Crystal & Space group & System & Functional & Remark & Result \\
\hline
W (110)/anti-CdI2-structured Ta2C (01−11) & - & - & r2SCAN+rVV10 & - & work of separation 4.88 J/m²; work of adhesion (at most twice the metal's surface energy) 4.88 J/m²; contact angle 76 degrees; spacing 2.01 Å \\
SrMg2GaGe & I4mm & - & r²SCAN & - & resistivity times mean free path along worst axis 40.8 ×10⁻¹⁶ Ω m² \\
rhombohedral Bi3InSe6 & R3m, #160 & - & strained cells' stresses (r2SCAN+rVV10) & - & longitudinal modulus, as AMSET was given it 55 GPa \\
orthorhombic ScTi & Pmmn, #59 & - & r²SCAN & - & states at the Fermi level per eV per atom of its element (Sc 3d) 1.00; states at the Fermi level per eV per atom of its element (Ti 3d) 0.55 \\
rhombohedral AgAu4Zn10 & R-3m, #166 & - & r²SCAN & - & field gradient Vzz (Ag) 8.70 ×10²¹ V/m²; field gradient's asymmetry (Ag) 0.00 \\
monoclinic Ba3S4I2 & C2/c, #15 & Va(I) & DD-RSH-CAM & - & transition level above valence band (+1/-1) 1.91 eV; transition level below conduction band (+1/-1) 2.21 eV \\
ZnAl2O4 spinel & Fd-3m & interstitial H & r2SCAN with HSE06 band edges & - & emission width at 300 K (hole capture at charge -1) 0.70 eV \\
cubic Rb6BaBr8 & Fm-3m, #225 & - & HSE06 & - & calculated least direct gap 5.66 eV; calculated band gap with spin-orbit coupling 5.49 eV; calculated least direct gap with spin-orbit coupling 5.49 eV \\
Li5MgMnN4 & Pmmn & - & r2SCANh & the magnetic order is undecided & net magnetic moment 0.00 μB per atom \\
tetragonal DyAgTe2 & P-42_1m, #113 & mobile electrons & r2SCAN+SOC & The undoped crystal's own electrons and holes change the coefficient by 10 μV/K or more up to 10¹⁸ per cm³ at 900 K, and the second set's often at heavier doping and lower temperature too. Those values hang on the gap, and on giving electrons and holes the same relaxation time. r2SCAN usually makes a gap too narrow. In the DFT code and without spin-orbit coupling, HSE06 gives these bands a gap of 1.42 eV & highest power factor over relaxation time (with a coefficient of at least 100 microvolt per K, 300 K) 8.5 ×10¹⁰ W/(m K² s); highest power factor over relaxation time (with a coefficient of at least 100 microvolt per K, 600 K) 34 ×10¹⁰ W/(m K² s) \\
Al2Te2IBr & Cm & - & r2SCAN+rVV10 & - & band centre from the valence band top (filled shells, I 5p) -1.57 eV; electrons per atom (filled shells, Br 4p) 5.4; band centre from the valence band top (filled shells, Br 4p) -2.31 eV \\
monoclinic C6H2Cl3OTl & C2/c, #15 & - & r2SCAN+rVV10 shifted to the HSE06 gap & - & onset of direct absorption at 1 per μm 3.47 eV; calculated onset above band gap 0.11 eV; onset of direct absorption at 10 per μm 4.10 eV; direct absorption at 589 nm 0.00 per μm; efficiency of an ideal solar cell 0.5 μm thick by direct absorption 1.4 % \\
NiPt2Au9 & C2/m & +3% biaxial strain in the (001) plane, other dimensions held & HSE06 & - & density of states within about 0.4 eV of the Fermi level 0.375 states/eV per atom; energy relative to the unstrained cell 30.09 meV/atom; mean in-plane stress, positive in tension 8.721 GPa \\
monoclinic Sc4RhBi & P2_1/m, #11 & - & r²SCAN & - & site moments (Bi) -0.03 μB \\
tetragonal Ca2Pt3GaAl4 & P-4m2, #115 & - & r²SCAN & - & permittivity at 633 nm (ε1) -13; permittivity at 633 nm (ε2) 18 \\
orthorhombic TaNb14Rh & Cmmm, #65 & - & r²SCAN & - & reflectance (450 nm) 57 %; reflectance (550 nm) 61 %; reflectance (633 nm) 64 %; reflectance (650 nm) 64 % \\
LaPt3Al2 & Cmcm & - & r²SCAN & - & field gradient Vzz (La) 5.06 ×10²¹ V/m²; field gradient's asymmetry (La) 0.01; quadrupole coupling size (La) 25.2 MHz; highest NQR line (La) 5.40 MHz; field gradient Vzz (Al) 1.74 ×10²¹ V/m²; field gradient's asymmetry (Al) 0.66 \\
amorphous Ge39Se54Te7 & - & - & r2SCAN+rVV10 & a learned potential made the glass & mean Born charge (Ge) 2.22 e; mean Born charge (Se) -1.48 e; mean Born charge (Te) -1.08 e \\
hexagonal KBe4SbO7 & P6_3mc, #186 & - & r²SCAN & - & mean electron effective mass 0.63 electron masses \\
monoclinic Ti7Br16 & P2_1/c, #14 & - & r2SCAN+U+rVV10 & - & gap slope with pressure 9.7 meV/GPa; calculated gap slope with log volume -0.20 eV; log moment slope with log volume 0.11; hydrostatic bulk modulus 20.2 GPa \\
monoclinic CsEu(CO3)2 & C2/c, #15 & - & r²SCAN & - & energy above hull 0.0 meV/atom; cohesive energy 5.65 eV/atom; density 4.49 g/cm³ \\
triclinic Fe7(BF4)F20 & P1, #1 & - & r2SCAN+U & - & net magnetic moment 0.16 μB per atom \\
galena (lead monosulfide) & - & +0.5% [110] uniaxial strain & PBEsol & - & energy relative to the unstrained cell 0.088 meV/atom; uniaxial stress, positive in tension 0.320 GPa \\
ZrIr2 contact to Si (110) & - & - & r2SCAN with HSE06 band edges & this method failed its lab check & electron barrier 0.41 eV; hole barrier 0.71 eV \\
tetragonal ScZr2Ru5Si2 & P4/mbm, #127 & Ru-99 Moessbauer spectrometry & r²SCAN & - & mean isomer shift against Ru metal -0.27 mm/s \\
tetragonal BaDy2PdO5 & P4/mbm, #127 & valence-band holes & r2SCAN+SOC & - & highest power factor over relaxation time (300 K) 29 ×10¹⁰ W/(m K² s); highest power factor over relaxation time (600 K) 42 ×10¹⁰ W/(m K² s); highest power factor over relaxation time (900 K) 45 ×10¹⁰ W/(m K² s) \\
Zr4Bi2AsP & P-3m1 & - & r²SCAN & - & resistivity times mean free path along worst axis 63.1 ×10⁻¹⁶ Ω m² \\
monoclinic Sc4SSeTe4 & Pm, #6 & - & r2SCAN+D3(BJ) & - & density 4.840 g/cm³; mean distance to the nearest neighbour 2.742 Å; lattice constant a 6.958 Å; lattice constant b 4.019 Å; lattice constant c 10.10 Å; β of the conventional cell 103.2 ° \\
chalcopyrite copper thiogallate & - & Cu(Ga) & DD-RSH-CAM & - & transition level above valence band (0/-1) 0.78 eV; transition level below conduction band (0/-1) 1.98 eV; transition level above valence band (-1/-2) 2.06 eV; transition level below conduction band (-1/-2) 0.71 eV \\
tetragonal UOBr4 & I4/m, #87 & - & HSE06 & - & calculated band gap 2.18 eV \\
tetragonal AgGaSiSe4 & I-4, #82 & - & r2SCAN and r2SCAN+rVV10 & signs depend on the cell's orientation & Pockels coefficient (r41) -3.92 pm/V; Pockels coefficient (r63) -3.18 pm/V; Pockels coefficient (r13) 1.01 pm/V; Pockels coefficient (r51) 0.87 pm/V \\
monoclinic Sr2RhF8 & C2/m, #12 & - & r²SCAN & - & energy above hull 19 meV/atom; cohesive energy 4.57 eV/atom; density 4.23 g/cm³ \\